Computed values

1. Ba4Li3AgAs4 in Imm2: GGA-PBEsol cell volume V 632.8 Å³, number of formula units Z 2, volume per atom 26.37 Å³
2. PbZn5S6 in No. 156: PET-OMat-S (machine-learned potential) unit cell volume 266.1 Å³, number of atoms in the cell 12, volume per atom 22.17 Å³
3. BaMgAg2Au in No. 44: PET-MAD-S 1.6 (machine-learned potential) cell volume (10 atoms) 247.1 Å³
4. NbMoW12Al2 in No. 12: r2SCAN meta-GGA volume of the conventional unit cell (32 atoms) 506.9 Å³
5. HInO2 in No. 58: SevenNet-l3i5 (machine-learned potential) unit cell volume 81.42 Å³, number of atoms in the cell 8
6. Rb2LiDyCl6 in No. 14: r2SCAN+rVV10 volume of the conventional unit cell 536.0 Å³, number of formula units Z 2
7. pseudowollastonite-type BaGeO3 in C2/c: r2SCAN meta-GGA volume of the conventional unit cell 1098 Å³, number of formula units Z 12
8. TiAu3Al8 in No. 21: GGA-PBEsol unit cell volume 416.7 Å³, number of atoms in the cell 24
9. CsIrS2 in No. 160: DFT-LDA cell volume V (hexagonal axes) 253.5 Å³, number of formula units Z 3
10. Bi6Ti4O17 in P1: r2SCAN meta-GGA unit-cell volume 731.2 Å³, number of atoms in the cell 54
11. chalcopyrite CuFeS2: r2SCAN+D4 unit cell volume 284.2 Å³, number of atoms in the cell 16
12. La3AlP in No. 221: GGA-PBE conventional cell volume (Z = 1) 174.2 Å³
13. Cu3PS4 in No. 215: GGA-PBEsol cell volume 133.9 Å³, number of atoms in the cell 8, volume per atom 16.74 Å³
14. rock-salt AgBr in Fm-3m: GGA-PBE cell volume (8 atoms) 199.6 Å³, volume per atom 24.95 Å³
15. Al4PAs2Sb in No. 38: PET-OMat-S (machine-learned potential) unit cell volume 390.9 Å³, number of formula units Z 2
16. CaPaPt2P2 in P-3m1: r2SCAN meta-GGA conventional cell volume 117.7 Å³, number of atoms in the cell 6, volume per atom 19.61 Å³
17. BaBi2Sb in No. 164: optB86b-vdW unit cell volume 388.4 Å³, number of atoms in the cell 12
18. LiNbO3-type NiTiO3: HSE06 hybrid DFT unit-cell volume (hexagonal axes, Z = 6) 300.3 Å³, volume per atom 10.01 Å³
19. Au3Ga2 in No. 213: r2SCAN meta-GGA unit-cell volume 343.4 Å³, number of formula units Z 4, volume per atom 17.17 Å³
20. SnPbGe3Si3 in Pm: GGA-PBEsol unit cell volume (Z = 1) 198.3 Å³
21. Mg2CaCl6 in No. 12: r2SCAN+D3(BJ) conventional cell volume 426.4 Å³, number of atoms in the cell 18
22. TlNiScF6 in No. 149: CHGNet 0.3.0 (machine-learned potential) conventional cell volume 159.4 Å³, number of atoms in the cell 9
23. Zr4PbB2N2 in P-6m2: GGA-PBEsol unit cell volume (9 atoms) 122.9 Å³, volume per atom 13.66 Å³
24. La3B3N in No. 160: r2SCAN meta-GGA unit cell volume (hexagonal axes) 1655 Å³, number of formula units Z 12, volume per atom 19.70 Å³